DFT results

Task: estimate the r2SCAN+rVV10 shifted to the HSE06 gap result for ZrSnTe3 (space group Pnma).
Answer: refractive index at long wavelengths 3.78, electronic permittivity 14.3, refractive index at 589 nm 3.89, birefringence at long wavelengths 0.434, birefringence at 589 nm 1.074 and onset of direct absorption at 1 per μm 0.67 eV

Task: estimate the r2SCAN+rVV10 result for K2TlTeS (space group P21/m).
Answer: nearest neighbours (Tl–S) 2.57 Å, nearest neighbours (Tl–Te) 3.01 Å and nearest neighbours (K–S) 3.07 Å